{"formula": "RuP2O7", "sg": "No. 2", "xc": "r²SCAN", "isochoric heat capacity (50 K) [J/(mol K)]": 18, "isochoric heat capacity (100 K) [J/(mol K)]": 55, "isochoric heat capacity (200 K) [J/(mol K)]": 115, "isochoric heat capacity (298 K) [J/(mol K)]": 155, "isochoric heat capacity (600 K) [J/(mol K)]": 212, "isochoric heat capacity (1000 K) [J/(mol K)]": 234}
{"formula": "Sr3CoON2", "sg": "P4/mmm", "xc": "r²SCAN", "isochoric heat capacity (50 K) [J/(mol K)]": 37.1, "isochoric heat capacity (100 K) [J/(mol K)]": 88.9, "isochoric heat capacity (200 K) [J/(mol K)]": 134.4, "isochoric heat capacity (298 K) [J/(mol K)]": 151.9, "isochoric heat capacity (600 K) [J/(mol K)]": 167.3, "isochoric heat capacity (1000 K) [J/(mol K)]": 172.2}
{"formula": "Ca2MnGaS5", "sg": "No. 36", "xc": "r²SCAN", "isochoric heat capacity (50 K) [J/(mol K)]": 46.8, "isochoric heat capacity (100 K) [J/(mol K)]": 118.8, "isochoric heat capacity (200 K) [J/(mol K)]": 184.5, "isochoric heat capacity (298 K) [J/(mol K)]": 204.3, "isochoric heat capacity (600 K) [J/(mol K)]": 219.6, "isochoric heat capacity (1000 K) [J/(mol K)]": 222.3}
{"formula": "matlockite-type BaHBr", "xc": "r2SCAN+rVV10", "isochoric heat capacity (50 K) [J/(mol K)]": 29.7, "isochoric heat capacity (100 K) [J/(mol K)]": 43.2, "isochoric heat capacity (200 K) [J/(mol K)]": 51.0, "isochoric heat capacity (298 K) [J/(mol K)]": 57.6, "isochoric heat capacity (600 K) [J/(mol K)]": 68.4, "isochoric heat capacity (1000 K) [J/(mol K)]": 72.3}
{"formula": "layered LiRhO2", "xc": "r²SCAN", "isochoric heat capacity (50 K) [J/(mol K)]": 6.4, "isochoric heat capacity (100 K) [J/(mol K)]": 25.2, "isochoric heat capacity (200 K) [J/(mol K)]": 59.2, "isochoric heat capacity (298 K) [J/(mol K)]": 76.8, "isochoric heat capacity (600 K) [J/(mol K)]": 93.2, "isochoric heat capacity (1000 K) [J/(mol K)]": 97.2}
{"formula": "SrCuInTe3", "sg": "No. 11", "xc": "r2SCAN+rVV10", "isochoric heat capacity (50 K) [J/(mol K)]": 81.0, "isochoric heat capacity (100 K) [J/(mol K)]": 124.8, "isochoric heat capacity (200 K) [J/(mol K)]": 142.8, "isochoric heat capacity (298 K) [J/(mol K)]": 146.4, "isochoric heat capacity (600 K) [J/(mol K)]": 148.8, "isochoric heat capacity (1000 K) [J/(mol K)]": 149.4}
{"formula": "ScIn2AlO6", "sg": "No. 146", "xc": "r²SCAN", "isochoric heat capacity (50 K) [J/(mol K)]": 20, "isochoric heat capacity (100 K) [J/(mol K)]": 64, "isochoric heat capacity (200 K) [J/(mol K)]": 144, "isochoric heat capacity (298 K) [J/(mol K)]": 188, "isochoric heat capacity (600 K) [J/(mol K)]": 231, "isochoric heat capacity (1000 K) [J/(mol K)]": 242}
{"formula": "CaLaPS", "sg": "No. 160", "xc": "r2SCAN+rVV10", "isochoric heat capacity (50 K) [J/(mol K)]": 22.8, "isochoric heat capacity (100 K) [J/(mol K)]": 58.8, "isochoric heat capacity (200 K) [J/(mol K)]": 85.6, "isochoric heat capacity (298 K) [J/(mol K)]": 93.2, "isochoric heat capacity (600 K) [J/(mol K)]": 98.0, "isochoric heat capacity (1000 K) [J/(mol K)]": 99.2}